DFT results

Formula  Space group  Theory  Result
Hf6Ni16Si7  Fm-3m  r²SCAN  density of states at the Fermi level with spin-orbit coupling 0.50 per eV per atom; cohesive energy with SOC 5.68 eV atom⁻¹
tetragonal ordered Hf₀.₅Zr₀.₅Ag₂  P4/mmm  r²SCAN  density of states at the Fermi level with spin-orbit coupling 0.31 per eV per atom
tetragonal FeIr₂Rh  I4/mmm  r²SCAN  density of states at the Fermi level with spin-orbit coupling 0.72 per eV per atom; cohesive energy with SOC 5.76 eV atom⁻¹
Y3Rh9Sn3Si2  P-62m  r²SCAN  density of states at the Fermi level with spin-orbit coupling 0.19 per eV per atom
monoclinic InIr₂La₂  C2/c  r²SCAN  density of states at the Fermi level with spin-orbit coupling 0.53 per eV per atom
Mg2HfRh3  P-3m1  r²SCAN  density of states at the Fermi level with spin-orbit coupling 0.28 per eV per atom; cohesive energy with SOC 5.00 eV atom⁻¹
HfCo2Ni  P4/mmm  r²SCAN  density of states at the Fermi level with spin-orbit coupling 0.54 per eV per atom; cohesive energy with SOC 5.20 eV atom⁻¹
orthorhombic AuGeTe  Pmn2₁  r²SCAN+rVV10  density of states at the Fermi level with spin-orbit coupling 0.31 per eV per atom
monoclinic Ca₃Ge₄Pt₂  C2/m  r²SCAN  density of states at the Fermi level with spin-orbit coupling 0.37 per eV per atom
orthorhombic Au₂Cs₃  Pnma  r²SCAN  density of states at the Fermi level with spin-orbit coupling 0.85 per eV per atom
monoclinic NbO₈P₂Yb  C2/m  r²SCAN  density of states at the Fermi level with spin-orbit coupling 0.72 per eV per atom
tetragonal Au₄CaSr₂Zn₃  P4̄m2  r²SCAN  density of states at the Fermi level with spin-orbit coupling 0.47 per eV per atom
orthorhombic BiFe₂O₈Os  Cmmm  r²SCAN+U  density of states at the Fermi level with spin-orbit coupling 0.13 per eV per atom
tetragonal GaIr₂Nb  I4/mmm  r²SCAN  density of states at the Fermi level with spin-orbit coupling 0.22 per eV per atom
La2RhIr3Ga4  P-4m2  r²SCAN  density of states at the Fermi level with spin-orbit coupling 0.43 per eV per atom
Mg3AgAu6  P21/m  r²SCAN  density of states at the Fermi level with spin-orbit coupling 0.26 per eV per atom